Computed values

Calculations on ordered Mg0.5Zn0.5O [P3m1] with r2SCAN meta-GGA yield a unit-cell volume (4 atoms) of 47.28 Å³.

Calculations on Pb2(CO3)F2 [Pbcn] with r2SCAN meta-GGA yield a volume of the conventional unit cell of 459.8 Å³ and a number of atoms in the cell of 32.

Calculations on Zr2NbSb [P4/mmm] with r2SCAN meta-GGA yield a conventional cell volume (4 atoms) of 84.53 Å³ and a volume per atom of 21.13 Å³.

With DFT (PBEsol), we obtain for SrScAg2Ga2 [P-3m1] a conventional cell volume of 129.0 Å³ and a number of formula units Z of 1.

Calculations on Cu3PS4 [Pmn21] with r2SCAN meta-GGA yield a conventional cell volume of 274.3 Å³ and a number of formula units Z of 2.

With r2SCAN meta-GGA, we obtain for ZrAgInSn [Pmmm] a unit cell volume (4 atoms) of 83.90 Å³ and a volume per atom of 20.98 Å³.

With HSE06 hybrid DFT, we obtain for K5H4F [R-3m] a cell volume V (hexagonal axes) of 658.2 Å³ and a number of formula units Z of 3.

Calculations on BaCaCu2O4 [Amm2] with MACE-MPA-0 (machine-learned potential) yield a unit cell volume of 243.0 Å³ and a number of formula units Z of 2.

With r2SCAN meta-GGA, we obtain for KBe2BO3F2 [R-3c] a cell volume V (hexagonal axes) of 626.6 Å³ and a number of atoms in the cell of 54.

Calculations on BeCd3Te4 [P-43m] with DFT (PBEsol) yield a cell volume V (Z = 1) of 246.2 Å³.

Calculations on TaPt2 [Immm] with r2SCAN meta-GGA yield a volume of the conventional unit cell (6 atoms) of 94.74 Å³.

Calculations on RaMn2ReO6 [P1] with r2SCAN meta-GGA yield a volume of the unit cell (Z = 1) of 154.0 Å³.

Calculations on MnP-type molybdenum monoarsenide with DFT (PBE) yield a unit cell volume of 131.7 Å³, a number of formula units Z of 4 and a volume per atom of 16.46 Å³.

With r2SCAN meta-GGA, we obtain for La2YIn [P4/mmm] a unit cell volume of 125.1 Å³, a number of formula units Z of 1 and a volume per atom of 31.28 Å³.

With DFT (PBEsol), we obtain for YPt2 [Fd-3m] a unit cell volume of 438.1 Å³, a number of formula units Z of 8 and a volume per atom of 18.25 Å³.

With PET-OMAD-S (machine-learned potential), we obtain for Ta2Si3C5 [I-4m2] a unit-cell volume (20 atoms) of 236.6 Å³.